{"formula": "Mg2MnIr5B2", "sg": "P4/mbm", "xc": "r²SCAN", "remark": "metallic, and in good metals electrons carry most of the heat", "ratio of bulk modulus to shear modulus": 1.93, "v_l [km s⁻¹]": 5.18, "shear wave velocity [km s⁻¹]": 2.87, "average sound velocity [km s⁻¹]": 3.20, "Debye temperature (Θ_D) [K]": 406, "κ_min [W/mK]": 1.1}
{"formula": "KCd2Zn2P3", "sg": "R-3m", "xc": "HSE", "calculated band gap E_g [eV]": 1.1}
{"formula": "Pd2AuSn", "sg": "P4/mmm", "xc": "MACE-MPA-0 (machine-learned potential)", "V/N [Å3/atom]": 18}
{"formula": "FePdPt14", "sg": "Amm2", "xc": "r2SCAN+SOC", "magnetocrystalline anisotropy energy per unit volume [MJ/m³]": 0.70, "magneto-crystalline anisotropy energy E_MCA [meV per magnetic atom]": 1.1, "spin contribution to the magnetization [T]": 0.37}
{"formula": "krieselite (Al2GeO4F2)", "xc": "r²SCAN", "electronic band gap at the r2SCAN level without SOC [eV]": 5.23}
{"formula": "Y3Ni3Si", "sg": "C2/m", "xc": "r²SCAN", "4d-projected electron count per Y site in the occupied bands": 2.1, "centroid of the occupied Y 4d PDOS (E_F = 0) [eV]": -2.03, "3d-projected electron count per Ni site in the occupied bands": 8.9, "centroid of the occupied Ni 3d PDOS (E_F = 0) [eV]": -1.96, "3p-projected electron count per Si site in the occupied bands": 3.2, "centroid of the occupied Si 3p PDOS (E_F = 0) [eV]": -3.28}
{"formula": "Mg2Cu5Zn", "sg": "P4/mmm", "xc": "r²SCAN", "real part of the relative permittivity at 633 nm": -14, "imaginary permittivity ε″ at 633 nm": 2.0}
{"formula": "MgMn4O8", "sg": "Pm", "xc": "r2SCAN+U", "electron band mass [m_0]": 3.90}